compound & symmetry & functional & result \\
\hline
NH4Li(NH3)4PNH2S3·NH3 & P-1 & r2SCAN+rVV10 & shear modulus 7.4 GPa; Young's modulus 19.1 GPa; Poisson ratio 0.29; density 1.36 g/cm³; hydrostatic bulk modulus 14.5 GPa; universal anisotropy index 1.3 \\
Na10YbSn12 & I-43m & DFT-r2SCAN & shear modulus 12.3 GPa; Young's modulus 31.5 GPa; Poisson ratio 0.28; density 4.33 g/cm³; hydrostatic bulk modulus 23.8 GPa; universal anisotropy index 0.61 \\
Ba$_{4}$AgHgSnSb & No. 160 & r2SCAN+rVV10 & shear modulus 19 GPa; Young's modulus 46 GPa \\
Ag$_{2}$Cr$_{2}$RhS$_{6}$ & No. 12 & DFT-r2SCAN & shear modulus 15.4 GPa; Young's modulus 42.4 GPa; Poisson ratio 0.38; density 4.61 g/cm³; hydrostatic bulk modulus 51.6 GPa; universal anisotropy index 15 \\
Sc4PSe3 & I4/mmm & DFT-r2SCAN & shear modulus 55.0 GPa; Young's modulus 137 GPa; Poisson ratio 0.25; density 4.65 g/cm³; hydrostatic bulk modulus 89.2 GPa; universal anisotropy index 0.77 \\
Tl2Re3S6 & C2/c & r2SCAN+rVV10 & shear modulus 23 GPa; Young's modulus 61 GPa \\
V4PdPt5 & P4/mmm & DFT-r2SCAN & shear modulus 113 GPa; Young's modulus 290 GPa; Poisson ratio 0.28; density 14.9 g/cm³; hydrostatic bulk modulus 220 GPa; universal anisotropy index 0.89 \\
V$_{3}$Mo$_{2}$Rh & No. 123 & DFT-r2SCAN & shear modulus 72.7 GPa; Young's modulus 198 GPa; Poisson ratio 0.36; density 8.80 g/cm³; hydrostatic bulk modulus 239 GPa; universal anisotropy index 1.2 \\
ScRh$_{4}$Al$_{3}$ & No. 123 & DFT-r2SCAN & shear modulus 97.4 GPa; Young's modulus 251 GPa; Poisson ratio 0.29; density 7.98 g/cm³; hydrostatic bulk modulus 196 GPa; universal anisotropy index 0.09 \\
Zr$_{3}$Rh$_{2}$PtAl$_{3}$ & No. 189 & DFT-r2SCAN & shear modulus 56.4 GPa; Young's modulus 152 GPa; Poisson ratio 0.34; density 8.02 g/cm³; hydrostatic bulk modulus 162 GPa; universal anisotropy index 1.5 \\
Zr$_{2}$VN$_{2}$ & No. 12 & DFT-r2SCAN & shear modulus 134 GPa; Young's modulus 333 GPa; Poisson ratio 0.24; density 6.72 g/cm³; hydrostatic bulk modulus 215 GPa; universal anisotropy index 0.17 \\
AlGeO$_{2}$N & No. 9 & DFT-r2SCAN & shear modulus 119 GPa; Young's modulus 299 GPa \\